1. ZrAuZn4 (P6/mmm): vdW-DF-C09 cell volume 92.80 Å³, number of atoms in the cell 6